Simulation summary

Measurements on PtSi (orthorhombic, Pnma) find a density of 12.4 g/cm³ (298 K). Within r²SCAN, PtSi [Cmcm] is found to have a modulus of rigidity of 38.6 GPa, a Young's modulus E of 106 GPa, a ν of 0.37, a calculated density of 11.5 g/cm^3, a bulk modulus under hydrostatic loading of 105 GPa and a Ranganathan–Ostoja-Starzewski anisotropy index of 4.8.